{"formula": "ZnHf4N3", "sg": "#194", "xc": "r²SCAN", "net magnetic moment [μB/formula unit]": 0.00}
{"formula": "NaCu2VO4", "sg": "I-42m", "xc": "r2SCAN+U+rVV10", "magnetic moment [μB/formula unit]": 0.00}